Calculations on TiAl2 [Cmmm] (+0.75% biaxial strain in the (100) plane) with N12 yield a near-Fermi-level density of states (DOS, window half-width ≈ 0.2 eV) of 0.434 states/eV per atom, a strain-induced change in total energy of 0.718 meV per atom and an average of the two in-plane principal stresses (tension taken as positive) of 1.639 GPa.

Calculations on BaSrLa4Ca2O10 [I422] with r2SCAN+D3(BJ)-ATM yield a directional harmonic mean hole mass ⟨1/mh*⟩⁻¹ of 3.311 m0.

Calculations on ErHCl [R-3m] with r2SCAN with spin–orbit coupling (remark: The undoped crystal's own electrons and holes change the coefficient by 10 μV/K or more up to 10²⁰ per cm³ at 300 K, up to 10²⁰ at 600 K and up to 10²¹ at 900 K, and the second set's often at heavier doping and lower temperature too. Those values, of which some even have their sign reversed, hang on the overlap, and on giving electrons and holes the same relaxation time. r2SCAN can close a real gap. In the DFT code and without spin-orbit coupling, HSE06 gives these bands no gap) yield an intrinsic a-axis conductivity normalised by the relaxation time τ at 300 K of 74 ×10¹⁸ per Ω m s, an intrinsic a-axis conductivity normalised by the relaxation time τ at 600 K of 76 ×10¹⁸ per Ω m s, an intrinsic a-axis conductivity normalised by the relaxation time τ at 900 K of 78 ×10¹⁸ per Ω m s, a conductivity-to-relaxation-time ratio (undoped, c direction, 300 K) of 3.3 ×10¹⁸ per Ω m s, a conductivity-to-relaxation-time ratio (undoped, c direction, 600 K) of 2.5 ×10¹⁸ per Ω m s and a conductivity-to-relaxation-time ratio (undoped, c direction, 900 K) of 2.0 ×10¹⁸ per Ω m s.

With rev-vdW-DF2, we obtain for HfZrO4 [P-4m2] (-1.2% biaxial strain in the (001) plane) an average electron effective mass of 0.92 m0.

Calculations on ZrTi4Ir [C2/m] with DFT-r2SCAN yield an elastic modulus c44 of 65.9 GPa, an elastic modulus c55 of 68.6 GPa, an elastic modulus c66 of 70.9 GPa, an elastic modulus c15 of 8.5 GPa, an elastic modulus c25 of -9.2 GPa and an elastic modulus c35 of -18.2 GPa.

Calculations on Li2AgAuTiS4 [I222] with DFT-PBEsol yield a calculated energy gap of 1.26 eV.

Calculations on substitutional Ir on the Ga site in a-InGaZnO4 (average over sites) with DFT-HSE06 (remark: this method missed its lab check; a learned potential made the glass) yield a vertical (Franck–Condon) +2 → +1 transition level above the VBM of 2.17 eV, a vertical charge transition level below the CBM, charge +2 to +1 of 0.52 eV, a vertical (Franck–Condon) +1 → +2 transition level above the VBM of 0.34 eV, a vertical charge transition level below the CBM, charge +1 to +2 of 2.35 eV, a vertical (Franck–Condon) 0 → +1 transition level above the VBM of 1.16 eV and a vertical charge transition level below the CBM, charge 0 to +1 of 1.53 eV.

Calculations on AlSb(110) deposited on AlP(110) with r2SCAN+rVV10 with HSE06 band edges yield an Ev(film) - Ev(substrate) of 1.16 eV and an Ec(film) - Ec(substrate) of 0.45 eV.

Calculations on Mg2Ga2Al3 [C2/m] with DFT-r2SCAN yield a spectral reflectance R(λ) at 450 nm of 80 %, a spectral reflectance R(λ) at 550 nm of 75 %, a spectral reflectance R(λ) at 633 nm of 71 % and a spectral reflectance R(λ) at 650 nm of 70 %.

Calculations on YMgGa4 [Immm] with DFT-r2SCAN yield an average Bader volume of Y of 16.6 Å³, an average Bader volume of Mg of 6.8 Å³ and an average Bader volume of Ga of 22.8 Å³.

Calculations on HfZr3S8 [R-3m] with TASK yield a directional harmonic mean hole mass ⟨1/mh*⟩⁻¹ of 0.930 m0.

Calculations on SrSbAs [Cm] with r2SCAN+rVV10 yield a real part of the dielectric function at 633 nm of 12 and an optical dielectric constant (imaginary part, 633 nm) of 11.

Calculations on Co3Ag4Cu [P2/m] with MS1 yield a net spin moment of 0.77 Bohr magnetons per atom.

Calculations on LaAlO3 [Imma] with DFT-HSE06 yield a heat of formation of -3.44 eV/atom. Measurements on La2Al2O6 (R-3c) find a formation enthalpy of -3588 kJ/mol (298 K).

With vdW-DF3-opt2, we obtain for ScTiCu4Al2 [Fddd] a near-Fermi-level density of states (DOS, window half-width ≈ 0.4 eV) of 0.338 states/eV per atom.

With r2SCAN+rVV10 with HSE06 band edges, we obtain for Cmc21 HfGeTe4(010) on Fm-3m SrO(100) an Ev(film) - Ev(substrate) of 1.23 eV and an Ec(film) - Ec(substrate) of -2.89 eV.

Calculations on In3AlF6 [Fmmm] with HSE06 with spin–orbit coupling yield a σ/τ at zero doping and T = 900 K of 0.00033 ×10¹⁸ per Ω m s.

Calculations on a neutral vacancy on the Mg sublattice (14-fold site) in Mg3ZrPd4 [P4/mmm] (32-atom simulation cell, with respect to the elemental phases) with revTPSS (remark: doubtful: it includes the strain energy of another functional's geometry) yield an energy of formation of 2.43 eV.

With DFT-r2SCAN, we obtain for EuIn2 [P6_3/mmc] an elastic shear modulus of 34.6 GPa, an elastic modulus of 82.4 GPa, a Poisson's ratio ν of 0.19, a volumetric mass density of 7.50 g/cc, a K of 42.9 GPa and a universal anisotropic index of 0.30.

Calculations on K2CuAgHf2S6 [Amm2] with DFT-r2SCAN yield an optical transition energy (median) of 5.379 eV.

With MACE-MPA-0 (machine-learned potential), we obtain for Ti2Nb2WRu3 [I4mm] a bulk elastic modulus of 218 GPa.

Calculations on PbS2O3 [Pbca] with r2SCAN+rVV10 yield an oxygen 2p occupation number per atom of 4.8 and a centroid of the occupied O 2p PDOS (E_VBM = 0) of -3.67 eV.

With r2SCAN+rVV10 with HSE06 band edges, we obtain for substitutional vanadium on the In site in AgIn2SbTe2 [Cmc2_1] (remark: further charges may be stable) a number of unpaired electrons per defect of charge 0 of 2.

Calculations on NbBO4 [I41/amd] with DFT-r2SCAN yield an elastic shear modulus of 158 GPa and an elastic modulus of 399 GPa.

With r2SCAN with spin–orbit coupling, we obtain for Ni3RuPt [P-1] a magneto-crystalline anisotropy energy density K_MCA of 1.38 MJ/m³, a MCA energy of 0.13 meV per magnetic atom, a magnetic anisotropy field HK of 5.4 T, a magnetic hardness parameter √(K/(μ₀M_s²)) of 2.03, a theoretical (BH)_max of 84 kJ/m³ and a spin magnetization of 0.65 T.

With r2SCAN+U, at the ground state's structure, we obtain for KGdSiS4 [P21/m] an estimated energy separation from the Ce³⁺ 5d state to the conduction band minimum of 0.19 eV.

With PET-MAD-S 1.6+D3(BJ) (machine-learned potential), we obtain for Cs2CaH2F2 [I4/mmm] (pressure: 1 GPa) a frequency of the lowest Γ-point optical mode (negative values denote imaginary frequencies) of 56.46 cm^-1.

With DFT-r2SCAN, we obtain for PdCu5Au6 [Immm] an ε″ (interband, 3 eV) of 8.0 and an ε″ (interband, 5 eV) of 4.8.

With r2SCAN+rVV10, we obtain for a-Si-Ca-Ti-O (cation ratio Si:Ca:Ti = 55:37:8) (remark: a learned potential made the glass) a specific mass of 2.76 g/cc.

With DFT-r2SCAN, we obtain for Ba2PdPtCu6 [R-3m] a zz component of the Ba electric-field-gradient tensor in its principal axis system of -8.27 ×10²¹ V/m², an EFG asymmetry parameter η at the Ba site of 0.00, a magnitude of the Ba quadrupole coupling constant of 47.2 MHz, a Ba NQR frequency ν_NQR (highest line) of 23.6 MHz, a zz component of the Cu electric-field-gradient tensor in its principal axis system of -7.34 ×10²¹ V/m² and an EFG asymmetry parameter η at the Cu site of 0.72.

Calculations on TiCo3B2 [P6/mmm] with DFT-r2SCAN yield an ωp of 3.98 eV, an rms electron group velocity at EF of 3.62 ×10⁵ m/s, a ρλ of 12.0 ×10⁻¹⁶ Ω m², a smallest intraband plasma frequency of 2.44 eV, a maximum plasma energy ħω_p of 5.97 eV and a ρ0λ along the best axis of 5.66 ×10⁻¹⁶ Ω m².

Calculations on Rb2CaH4(001) deposited on InP(110) with r2SCAN+rVV10 yield an ideal work of separation of 0.350 J/m2, a closest atomic contact across the interface of 1.79 angstrom and an interfacial dipole of -1.61 eV.